Simulation summary

Within GGA-PBEsol, monoclinic Hf3N4 (C2/m) is found to have a volume of the unit cell (Z = 2) of 181.1 Å³.
monoclinic Bi5Se5S2 (C2/m) was studied in r2SCAN+rVV10, where its volume of the unit cell (24 atoms) equals 671.3 Å³.